MgSc5Cu3Ni3 (Imm2) / PET-OMat-S (machine-learned potential) / unit-cell volume 389.5 Å³ / number of formula units Z 2
Li3CaRu2Ga6 (R3m) / PET-OMat-S (machine-learned potential) / cell volume (hexagonal axes, Z = 3) 622.8 Å³ / volume per atom 17.30 Å³
CuNi3In2 (P-6m2) / RPBE / unit cell volume 101.0 Å³ / number of atoms in the cell 6
SrB2PbO6 (R-3) / MACE-MPA-0 (machine-learned potential) / cell volume V (hexagonal axes, 30 atoms) 394.4 Å³
CoNiCu (P3m1) / GGA-PBEsol / conventional cell volume 32.26 Å³ / number of formula units Z 1 / volume per atom 10.75 Å³
In2SnO5 (Cmcm) / HSE / cell volume 449.9 Å³ / number of formula units Z 4
Rb2NbSeCl5 (I4mm) / HSE / volume of the unit cell (18 atoms) 550.7 Å³
MgCdS2 (R3m) / AM05 / unit cell volume (hexagonal axes, 12 atoms) 291.7 Å³ / volume per atom 24.31 Å³
NbTi3O8 (Cm) / MACE-MPA-0 (machine-learned potential) / cell volume 308.1 Å³ / number of atoms in the cell 24
ErZrC2 (R-3m) / SevenNet-0 (machine-learned potential) / volume of the unit cell (hexagonal axes) 174.9 Å³ / number of formula units Z 3 / volume per atom 14.57 Å³
Ba2Be2SnO6 (R-3m) / r²SCAN / unit cell volume (hexagonal axes) 435.3 Å³ / number of atoms in the cell 33
BaAuSeF (P4/nmm) / r²SCAN / unit cell volume 176.7 Å³ / number of atoms in the cell 8 / volume per atom 22.08 Å³
AgInSe2 (silver indium diselenide) (R3m) / r²SCAN+D3(BJ) / cell volume V (hexagonal axes, 12 atoms) 333.7 Å³ / volume per atom 27.80 Å³
TaRuFeIn (F-43m) / HISS / cell volume 237.5 Å³ / number of formula units Z 4
Y2SiSe (Cmcm) / r²SCAN+rVV10 / cell volume (16 atoms) 362.6 Å³
K2RbBiCl6 (Fm-3m) / r²SCAN / unit cell volume 1519 Å³ / number of formula units Z 4
Ca3Ni7Si4 (Pnnm) / GGA-PBE / unit-cell volume (Z = 2) 418.9 Å³
Ti4CN3 (C2/m) / GGA-PBEsol / cell volume 151.0 Å³ / number of atoms in the cell 16
LaPdIn (P-62m) / r²SCAN / unit cell volume (9 atoms) 217.9 Å³ / volume per atom 24.21 Å³
rhombohedral KNbO3 (R3m) / r²SCAN / volume of the conventional unit cell (hexagonal axes, Z = 3) 195.2 Å³
ScRhSn4 (I4/mcm) / r²SCAN / cell volume V 545.0 Å³ / number of atoms in the cell 24 / volume per atom 22.71 Å³
Ti2Cu5Pd (I4/mmm) / r²SCAN / volume of the conventional unit cell (16 atoms) 215.0 Å³
ordered GaSe0.5S0.5 (P-3m1) / r²SCAN+rVV10 / cell volume V 184.4 Å³ / number of atoms in the cell 8
R8 Si (R-3) / PET-OMAD-S (machine-learned potential) / unit cell volume (hexagonal axes, 24 atoms) 423.0 Å³